1. CuNb2HS4 (Pmma, No. 51): r²SCAN unit cell volume (16 atoms) 287.4 Å³
2. BaV2O5(SeO3) (Pnma, No. 62): optB88-vdW cell volume 678.2 Å³, number of formula units Z 4
3. Ge2SiS6 (C2/c): r2SCAN+rVV10 unit cell volume 1745 Å³, number of formula units Z 8
4. Ga8NP7 (P-4m2, No. 115): r2SCAN+D4 unit cell volume 299.3 Å³, number of formula units Z 1
5. ZrTiC2 (R-3m, No. 166): PET-OMAD-S (machine-learned potential) unit cell volume (hexagonal axes) 135.8 Å³, number of atoms in the cell 12, volume per atom 11.31 Å³
6. Cs8CrO5(N3)3F (P1, No. 1): r2SCAN+rVV10 unit cell volume 563.8 Å³, number of formula units Z 1
7. MgB2O4 (magnesium metaborate) (Pbcn, No. 60): r²SCAN unit cell volume 271.9 Å³, number of formula units Z 4, volume per atom 9.710 Å³
8. Lu2W3O12 (Pbcn): HSE cell volume V (Z = 4) 1395 Å³
9. Cu2SiS3 (Imm2): DFT-LDA unit cell volume 200.2 Å³, number of atoms in the cell 12
10. TiV3O9 (C2/m, No. 12): r2SCAN+U volume of the unit cell (Z = 4) 621.9 Å³
11. MgAg2Al (Fm-3m, No. 225): GGA-PBE volume of the unit cell (16 atoms) 277.1 Å³
12. Ba7In2Se6F8 (C2/m, No. 12): r²SCAN cell volume (Z = 2) 1116 Å³